* YTaO4 (space group P21/c): r²SCAN number of 4d electrons per yttrium atom in filled states 1.1, VBM-referenced center of mass of the occupied Y 4d partial DOS -2.43 eV, number of 5d electrons per tantalum atom in filled states 2.3, VBM-referenced center of mass of the occupied Ta 5d partial DOS -3.48 eV, number of 2p electrons per oxygen atom in filled states 4.9, VBM-referenced center of mass of the occupied O 2p partial DOS -1.93 eV
* K2CeBiSe4 (space group P2/m): r²SCAN+rVV10 number of 3p electrons per potassium atom in filled states 6.0, VBM-referenced center of mass of the occupied K 3p partial DOS -14.47 eV, number of 5d electrons per cerium atom in filled states 1.7, number of 4f electrons per cerium atom in filled states 1.2, VBM-referenced center of mass of the occupied Ce 4f partial DOS -0.22 eV, number of 6s electrons per bismuth atom in filled states 2.0
* Fe3(BO3)F3 (space group P63/m): r²SCAN+U number of 2p electrons per fluorine atom in filled states 5.7, VBM-referenced center of mass of the occupied F 2p partial DOS -5.48 eV
* HfIrGe (space group P-62m): r²SCAN number of 5d electrons per hafnium atom in filled states 3.1, band center ε_5d − E_F of occupied Hf states -3.21 eV, number of 5d electrons per iridium atom in filled states 8.0, band center ε_5d − E_F of occupied Ir states -3.64 eV, number of 4s electrons per germanium atom in filled states 1.3, band center ε_4s − E_F of occupied Ge states -10.37 eV
* Ni5ZnSb (space group P4/mmm): r²SCAN number of 5p electrons per antimony atom in filled states 3.6, band center ε_5p − E_F of occupied Sb states -4.20 eV
* BeGeN2 (space group I-42d): r²SCAN number of 4s electrons per germanium atom in filled states 0.9, VBM-referenced center of mass of the occupied Ge 4s partial DOS -9.13 eV, number of 4p electrons per germanium atom in filled states 1.2, VBM-referenced center of mass of the occupied Ge 4p partial DOS -4.00 eV, number of 2p electrons per nitrogen atom in filled states 4.3, VBM-referenced center of mass of the occupied N 2p partial DOS -3.05 eV
* D0c Pt3Al: r²SCAN number of 5d electrons per platinum atom in filled states 9.0, band center ε_5d − E_F of occupied Pt states -3.55 eV, number of 3p electrons per aluminum atom in filled states 2.1, band center ε_3p − E_F of occupied Al states -4.95 eV
* La2Cu3AuSn4 (space group P-4m2): r²SCAN number of 5d electrons per lanthanum atom in filled states 2.2, band center ε_5d − E_F of occupied La states -2.32 eV, number of 4f electrons per lanthanum atom in filled states 0.2, band center ε_4f − E_F of occupied La states -1.57 eV, number of 3d electrons per copper atom in filled states 9.7, band center ε_3d − E_F of occupied Cu states -3.30 eV
* FeHP2O7 (space group P21/c): r²SCAN+U number of 2p electrons per oxygen atom in filled states 5.1, VBM-referenced center of mass of the occupied O 2p partial DOS -3.05 eV
* Ta6MoFe5 (space group Cmmm): r²SCAN number of 5d electrons per tantalum atom in filled states 4.0, band center ε_5d − E_F of occupied Ta states -2.73 eV, number of 4d electrons per molybdenum atom in filled states 5.5, band center ε_4d − E_F of occupied Mo states -2.52 eV, number of 3d electrons per iron atom in filled states 6.8, band center ε_3d − E_F of occupied Fe states -2.17 eV
* Ba2AcPuO6 (space group P21/c): r²SCAN+U number of 6d electrons per plutonium atom in filled states 1.6, VBM-referenced center of mass of the occupied Pu 6d partial DOS -2.78 eV, number of 5f electrons per plutonium atom in filled states 4.6, VBM-referenced center of mass of the occupied Pu 5f partial DOS -1.38 eV, number of 2p electrons per oxygen atom in filled states 4.9, VBM-referenced center of mass of the occupied O 2p partial DOS -1.83 eV
* NiPd6In5 (space group Immm): r²SCAN number of 5p electrons per indium atom in filled states 2.1, band center ε_5p − E_F of occupied In states -3.86 eV